- ScZr4NbSi4 (P4/m, #83): GGA-PBEsol volume of the unit cell 177.9 Å³, number of atoms in the cell 10
- CdHg5S4Se2 (P1, #1): r2SCAN+D3(BJ) volume of the unit cell 293.5 Å³, number of atoms in the cell 12, volume per atom 24.46 Å³
- vanadium (Pm-3n, #223): r²SCAN volume of the unit cell 108.1 Å³, number of atoms in the cell 8
- D019 Ti3Sn: GGA-PBEsol volume of the unit cell 138.7 Å³, number of atoms in the cell 8
- In3AlSb4 (Pmm2): SCAN+rVV10 volume of the unit cell (8 atoms) 263.9 Å³, volume per atom 32.98 Å³
- Mn2AlGe (I4mm, #107): DFT-LDA volume of the unit cell 102.0 Å³, number of formula units Z 2
- ScSF (P4/nmm): HSE volume of the unit cell 82.06 Å³, number of formula units Z 2
- Mg3Hf2Ni2 (Cmmm, #65): r²SCAN volume of the unit cell 262.9 Å³, number of atoms in the cell 14
- SrRh2P2 (I4/mmm, #139): DFT-LDA volume of the unit cell (Z = 2) 175.0 Å³
- chalcopyrite ZnGeAs2 (I-42d): HSE volume of the unit cell 364.3 Å³, number of formula units Z 4
- TiNi3Li2 (P4/mmm): r2SCAN+SOC volume of the unit cell 70.43 Å³, number of atoms in the cell 6
- zirconium titanate (Pmmm, #47): rigid-ion Morse (force field) volume of the unit cell 141.0 Å³, number of atoms in the cell 12